At the r²SCAN level, AuGa2Mg2 in C2/m shows a density of states at the Fermi level with spin-orbit coupling of 0.29 per eV per atom.

At the r²SCAN level, Hf6Co5 in Immm shows a density of states at the Fermi level with spin-orbit coupling of 0.51 per eV per atom and a cohesion energy calculated with SO coupling of 5.67 eV per atom.

According to r²SCAN, BiRhSb in P2_1/c has a density of states at the Fermi level with spin-orbit coupling of 0.10 per eV per atom.

According to r²SCAN, CoPTa in Pnma has a density of states at the Fermi level with spin-orbit coupling of 0.42 per eV per atom and a cohesion energy calculated with SO coupling of 5.97 eV per atom.

At the r²SCAN level, As2PtTi2 in P6_3/mmc shows a density of states at the Fermi level with spin-orbit coupling of 0.34 per eV per atom.

At the r²SCAN level, AcRh2Si in Cmcm shows a density of states at the Fermi level with spin-orbit coupling of 0.42 per eV per atom.

According to r²SCAN, RuSiTa in Ima2 has a density of states at the Fermi level with spin-orbit coupling of 0.58 per eV per atom and a cohesion energy calculated with SO coupling of 6.77 eV per atom.

At the r²SCAN level, IrNi2Sc3Sn3 in P-62m shows a density of states at the Fermi level with spin-orbit coupling of 0.40 per eV per atom.